- Hg2(AsO4)F [C2/c], Si on As's site, in equilibrium with the phases into which the crystal would decompose: r²SCAN with HSE06 band edges (remark: further charges may be stable) E_f(q = 0, EF = E_VBM) 2.60 eV, E_f(q = -1, EF = E_VBM) 3.34 eV
- IrPd5 [C2/m], fixed IrNi5 cell: PBEsol mean NN distance 2.496 angstrom, mean Pd-site bond distance (CN = 12) 2.504 angstrom
- monoclinic barium magnesium disilicate: r²SCAN with HSE06 band edges (remark: only lower bounds) p-type Fermi-level pinning energy relative to the valence band maximum 1.33 eV
- Ta5As4 [I4/m]: r²SCAN+rVV10 B0 141 GPa
- tetragonal Heusler Rh2FeSn: r²SCAN real relative permittivity (n² − k²) at 633 nm 10, ε2 at 633 nm 24
- LuRh3C [Pm-3m]: HSE06 + spin-orbit coupling intrinsic electrical conductivity divided by the relaxation time at 300 K 42 ×10¹⁸ per Ω m s, intrinsic electrical conductivity divided by the relaxation time at 600 K 45 ×10¹⁸ per Ω m s, intrinsic electrical conductivity divided by the relaxation time at 900 K 51 ×10¹⁸ per Ω m s
- Rb4Tl3AgBr8 [R-3m]: r²SCAN+rVV10 NN Ag–Br separation 3.03 angstrom, NN Tl–Br separation 3.28 angstrom, NN Rb–Br separation 3.34 angstrom
- K2SmMoO4(PO4) [Ibca]: r²SCAN electron density-of-states effective mass 6.1 m₀, effective density of states for electrons at T = 300 K 3.8e+20 cm^-3, energy of the next conduction band above the lowest one 0.00 eV, hole eff. mass 4.2 m₀, valence band DOS mass 5.5 m₀, VB effective density of states at 300 K 3.2e+20 cm^-3
- Cs3Fe2F9 [P6_3/mmc]: r²SCAN+U E_form -2.89 eV/atom
- BaSr2Ag6 [P6/mmm], (10-10) surface, 21.4 Å film: PBEsol surface energy 0.78 J/m2
- amorphous nickel-iridium-silicon (67 at.% Ni, 14 at.% Ir and 19 at.% Si): r²SCAN (remark: a learned potential made the glass) density ρ 10.446 g/cm³, average coordination number 12.053, average distance between bonded atoms 2.507 angstrom, ΔE_form -0.203 eV/atom
- ScPSe4 [P-1]: r²SCAN + spin-orbit coupling (remark: The undoped crystal's own electrons and holes change the coefficient by 10 μV/K or more up to 10¹⁸ per cm³ at 900 K, and the second set's often at heavier doping and lower temperature too. Those values hang on the gap, and on giving electrons and holes the same relaxation time. r2SCAN usually makes a gap too narrow. HSE06 gives these bands a gap of 1.72 eV) ni at 600 K 2.1e+15 cm^-3, ni at 900 K 1.8e+17 cm^-3